r2SCAN run on Lu2O5Zr (C2/c, No. 15) finished: cell volume = 438.1 Å³, number of atoms in the cell = 32
MACE-MPA-0 (machine-learned potential) run on RuPtAgAl6 (P4mm) finished: unit cell volume (Z = 1) = 162.1 Å³
PBE run on fluorite-type titanium hydride finished: volume of the unit cell = 86.31 Å³, number of formula units Z = 4
r2SCAN+rVV10 run on Sr2CoRuFe2Si4 (C222) finished: unit cell volume (Z = 2) = 338.9 Å³
r2SCAN run on Co2Fe9Pd (P4/mmm, No. 123) finished: cell volume V (12 atoms) = 143.1 Å³
r2SCAN run on B2RuV2 (P4/mbm, No. 127) finished: unit cell volume = 99.60 Å³, number of formula units Z = 2
r2SCAN run on scandium oxysulfide (P-3m1, No. 164) finished: unit-cell volume = 68.05 Å³, number of formula units Z = 1
HSE06 run on CdPd5 (C2/m, No. 12) finished: unit cell volume (Z = 2) = 187.3 Å³
PET-OMat-S (machine-learned potential) run on NSiTi (I41md, No. 109) finished: volume of the conventional unit cell (12 atoms) = 137.3 Å³
PBEsol run on LaRhP (I41md) finished: cell volume V = 239.0 Å³, number of formula units Z = 4, volume per atom = 19.92 Å³
r2SCAN run on Er4GeS2 (Cmcm, No. 63) finished: volume of the unit cell = 635.3 Å³, number of formula units Z = 4, volume per atom = 22.69 Å³
r2SCAN run on Al2B2Ga2P3Sb3 (C2, No. 5) finished: unit cell volume (Z = 2) = 501.1 Å³
SevenNet-l3i5 (machine-learned potential) run on Bi3Sb5 (R3m, No. 160) finished: cell volume (hexagonal axes, Z = 3) = 815.6 Å³
r2SCAN run on LaNiSnSr (Pnma, No. 62) finished: conventional cell volume = 452.6 Å³, number of formula units Z = 4
r2SCAN run on H5Li2Pd (Cmcm, No. 63) finished: unit cell volume = 290.2 Å³, number of formula units Z = 4
PBE run on cadmoselite (cadmium selenide) finished: unit cell volume (Z = 2) = 120.1 Å³
PET-OMat-S (machine-learned potential) run on Cu2MgO3 (Cmmm, No. 65) finished: conventional cell volume = 127.4 Å³, number of atoms in the cell = 12, volume per atom = 10.62 Å³
r2SCAN run on Nb2RhGa3 (P63/mmc) finished: unit cell volume = 182.8 Å³, number of atoms in the cell = 12, volume per atom = 15.23 Å³
r2SCAN+rVV10 run on Ti5Te4 (I4/m) finished: unit cell volume = 392.8 Å³, number of formula units Z = 2
r2SCAN run on NaLaAu2As2 (Pnnm) finished: volume of the unit cell (12 atoms) = 277.4 Å³
PET-OMAD-S (machine-learned potential) run on CdMgO2 (R-3m, No. 166) finished: volume of the unit cell (hexagonal axes) = 134.0 Å³, number of formula units Z = 3, volume per atom = 11.16 Å³
MS1 run on AgAl3Ba (I4mm, No. 107) finished: unit cell volume = 234.1 Å³, number of formula units Z = 2
PBE run on CdHgSTe (P3m1, No. 156) finished: volume of the conventional unit cell = 125.8 Å³, number of formula units Z = 1
HSE06 run on Sr2In2O5 (P4/mmm) finished: volume of the conventional unit cell (Z = 1) = 137.1 Å³, volume per atom = 15.23 Å³
PBEsol run on GeTi (F-43m, No. 216) finished: unit cell volume = 191.2 Å³, number of formula units Z = 4
PET-OMAD-S (machine-learned potential) run on chalcopyrite magnesium silicon arsenide finished: conventional cell volume (16 atoms) = 374.0 Å³
r2SCAN+rVV10 run on H3O15Ru3S2 (R3m, No. 160) finished: unit cell volume (hexagonal axes, 69 atoms) = 756.2 Å³
LDA run on Al2AsIn2P2Sb (Pm, No. 6) finished: unit-cell volume = 199.4 Å³, number of atoms in the cell = 8, volume per atom = 24.93 Å³
PBEsol run on Al5Rh4Ru (P4/mmm, No. 123) finished: unit-cell volume (Z = 1) = 131.2 Å³
r2SCAN+rVV10 run on Ge4SSe3 (Pm, No. 6) finished: unit cell volume = 184.2 Å³, number of formula units Z = 1, volume per atom = 23.02 Å³
PBE run on SrCdO2 (R-3m) finished: unit cell volume (hexagonal axes) = 187.2 Å³, number of atoms in the cell = 12
r2SCAN run on BaSi6N8 (Imm2) finished: volume of the conventional unit cell = 359.4 Å³, number of atoms in the cell = 30